Formula, Space group, Functional, Result
Mn3Co, "Cmcm, no. 63", r2SCAN, spin-spiral energy gain over the lowest collinear state 0.0 meV per magnetic atom; relative reduction in the energy cost of a spin twist due to competing magnetic couplings 30 %; canting angle from collinear alignment of the spin spiral's closest spins that rotate relative to each other 0.00 deg; spin-spiral rotation angle per unit length 0 ° per nm
KFe(HAsO4)(H2AsO4)2·H2O, "Pc, no. 7", r²SCAN+U+rVV10, spin-spiral energy gain over the lowest collinear state 0.0 meV per magnetic atom; relative reduction in the energy cost of a spin twist due to competing magnetic couplings 0.00 %; canting angle from collinear alignment of the spin spiral's closest spins that rotate relative to each other 0.00 deg; spin-spiral rotation angle per unit length 0 ° per nm
orthorhombic CuNb2O6, -, r²SCAN+U, spin-spiral energy gain over the lowest collinear state 0.0 meV per magnetic atom; canting angle from collinear alignment of the spin spiral's closest spins that rotate relative to each other 0.00 deg; spin-spiral rotation angle per unit length 0 ° per nm
Fe3CrO6, Cm, r²SCAN+U, spin-spiral energy gain over the lowest collinear state 8.9 meV per magnetic atom; spin-spiral rotation angle per unit length 311 ° per nm; spin-spiral period length 2π/q 12 Å
LiV3Te4, "P63/mmc, no. 194", r²SCAN+rVV10, spin-spiral energy gain over the lowest collinear state 0.0 meV per magnetic atom; spin-spiral rotation angle per unit length 0 ° per nm; canting angle from collinear alignment of the spin spiral's closest spins that rotate relative to each other 0.00 deg